Simulation summary

BaRhPdSn2 intermetallic [P4/nmm, no. 129] was studied in r²SCAN, where its free-carrier plasma frequency equals 4.0 eV, its rms Fermi velocity equals 0.58 ×10⁶ m/s, its ħω_ln equals 9.6 meV, its ħω̄_2 equals 12 meV, its electron-phonon coupling constant λ times mean square phonon energy equals 48 meV² and its median phonon energy weighted by α²F(ω)/ω equals 9.4 meV. Within r²SCAN, CePt2Sn2 intermetallic [P4/nmm, no. 129] is found to have a cerium site moment of 1.05 μ_B. Holes in antiperovskite Sc3PbB was studied in r2SCAN + SOC (remark: The undoped crystal's own electrons and holes change the coefficient by 10 μV/K or more up to 10²¹ per cm³ at 300 K, up to 10²¹ at 600 K and up to 10²¹ at 900 K, and the second set's often at heavier doping and lower temperature too. Those values hang on the overlap, and on giving electrons and holes the same relaxation time. r2SCAN can close a real gap. HSE06 gives these bands no gap), where its largest ratio of power factor to scattering time at 300 K equals 7.0 ×10¹⁰ W/(m K² s), its largest ratio of power factor to scattering time at 600 K equals 19 ×10¹⁰ W/(m K² s) and its largest ratio of power factor to scattering time at 900 K equals 25 ×10¹⁰ W/(m K² s). Within r²SCAN, Mg2ZnAl3 [P63/mmc] is found to have a bulk modulus K of 69 GPa. Mg2CoV2O8 (magnesium cobalt vanadium oxide) [Cmce, no. 64] was studied in HSE06, where its optical permittivity ε_opt equals 3.87, its refraction index equals 1.97, its double refraction equals 0.098, its reflectivity below the band gap equals 0.106 and its electronic contribution to the polarizability equals 16.7 Å³ per formula unit. Within r²SCAN, MgZrPd2Al2 [P-3m1] is found to have an electric field gradient (EFG) V_zz at magnesium nuclei of -1.43 ×10²¹ V/m², an EFG asymmetry (Mg) of 0.00, a modulus of the magnesium nuclear quadrupole coupling e²Qq/h of 6.88 MHz, a highest nuclear quadrupole resonance frequency of magnesium of 2.06 MHz, an electric field gradient (EFG) V_zz at zirconium nuclei of -5.25 ×10²¹ V/m² and an EFG asymmetry (Zr) of 0.00. L12 trinickel silicide (-1% biaxial strain in the (110) plane) was studied in PBEsol, where its near-Fermi-level density of states (DOS, window half-width ≈ 0.2 eV) equals 0.543 states/eV per atom, its Fermi velocity averaged over the Fermi surface equals 1.521 10⁵ m/s, its strain energy E_s equals 2.995 meV atom⁻¹ and its half-trace of the in-plane stress tensor (compression negative) equals -4.695 GPa. Zr8Sn4CN3 [P-3m1, no. 164] was studied in r²SCAN, where its density of states at the Fermi level with spin-orbit coupling equals 0.38 per eV per atom. Within PBEsol, NbMoPt4 [Pmmm] is found to have a formation energy of -0.57 eV atom⁻¹. Within r²SCAN, YSc3(BO3)4 [P-1, no. 2] is found to have a 1D u_rms(Y) at 0 K of 0.037 Å, a 1D u_rms(Sc) at 0 K of 0.042 Å, a 1D u_rms(B) at 0 K of 0.052 Å and a 1D u_rms(O) at 0 K of 0.056 Å. An indium-on-germanium substitution (InGe) in Sc4Ge2O [I4/mmm, no. 139] (1 in 10) was studied in r²SCAN, where its length of lattice vector a equals 4.161 Å, its lattice parameter c equals 14.82 Å, its mean distance between the dopant and its 9 nearest neighbours equals 3.021 Å and its ΔV/V (per-atom volumes) equals 1.270 %. AgAlSeS [Pmm2, no. 25] was studied in r2SCAN+rVV10, where its D_calc equals 4.53 g/cc, its energy above the convex hull of competing phases equals 44 meV atom⁻¹ and its energy of cohesion equals 3.93 eV atom⁻¹. Within PBEsol+DMFT, CoCu intermetallic [P6_3/mmc, no. 194] is found to have a largest screened d-shell local moment in the paramagnetic phase of 0.947 μ_B, an instantaneous d-shell moment (maximum over sites) of 1.627 μ_B and a quasi-particle mass in units of the bare band mass of 2.681. Within r²SCAN, Ir2CrGa intermetallic [P4/mmm, no. 123] is found to have a colour parameter L* of 78, an a* of 3, a color parameter b* of -3 and a C* of 4. Within r²SCAN, Sr3Cu2O4 (strontium copper oxide) [Cmcm, no. 63] is found to have a formation energy of -2.15 eV atom⁻¹. Within r2SCAN+U, WOF3 [P212121] (at 600 K) is found to have a cutoff frequency for 50% of the phonon heat transport in 100 nm grains of 47 cm-1 and a cutoff frequency for 90% of the phonon heat transport in 100 nm grains of 781 cm-1.